crystal  space group  method  remark  K/G  longitudinal wave velocity [km/s]  shear sound velocity [km/s]  average sound velocity [km/s]  characteristic Debye temperature Θ [K]  minimum lattice thermal conductivity [W m-1 K-1]
Mn₃Si  Pm3̄n, #223  DFT (r2SCAN)  metallic, and in good metals electrons carry most of the heat  0.92  5.61  3.74  4.09  521  1.3
Ag₃BO₃  R3̄c, #167  DFT (r2SCAN)  -  6.95  3.76  1.31  1.49  185  0.62
Hf₃NiIr₂ZnGa₂  Amm2, #38  DFT (r2SCAN)  metallic, and in good metals electrons carry most of the heat  2.47  4.46  2.29  2.56  302  0.79
BiZrGe₂O₈  I4̄m2, #119  DFT (r2SCAN)  metallic, and in good metals electrons carry most of the heat  2.46  6.54  3.36  3.76  483  1.4
Y₂BrCl₂  C2/m, #12  r2SCAN+rVV10  -  1.68  4.01  2.31  2.57  256  0.54
PrPdGa  Pnma, #62  DFT (r2SCAN)  metallic, and in good metals electrons carry most of the heat  4.06  3.80  1.64  1.85  199  0.51
Hf₄CN₂  C2/m, #12  DFT (r2SCAN)  metallic, and in good metals electrons carry most of the heat  1.62  5.52  3.22  3.57  445  1.2
Cr₂MnRu  P4mm, #99  DFT (r2SCAN)  metallic, and in good metals electrons carry most of the heat  1.47  5.66  3.38  3.74  469  1.2
Ag2Te3S  Cc  r2SCAN+rVV10  -  1.52  2.50  1.48  1.64  165  0.35
Y₄Ni₂SnGe₄  C2/m, #12  DFT (r2SCAN)  metallic, and in good metals electrons carry most of the heat  1.79  4.93  2.79  3.10  341  0.80
Y₂Ag  Cmcm, #63  DFT (r2SCAN)  metallic, and in good metals electrons carry most of the heat  1.88  4.04  2.25  2.51  249  0.53
Cs₂ZnH₄  Pnma, #62  DFT (r2SCAN)  -  1.60  2.70  1.58  1.75  187  0.42
Y₂PtAg  Pmc2₁, #26  DFT (r2SCAN)  metallic, and in good metals electrons carry most of the heat  3.15  3.85  1.82  2.05  214  0.51
Zn₃Ta₂O₈  C2/c, #15  DFT (r2SCAN)  -  2.91  5.21  2.53  2.84  367  1.1
WPt₄  I4/m, #87  DFT (r2SCAN)  metallic, and in good metals electrons carry most of the heat  2.60  4.62  2.33  2.61  314  0.84